First-principles data

Al3ZnPa2 (P63/mmc, hexagonal) / r2SCAN / a* − b* 0.7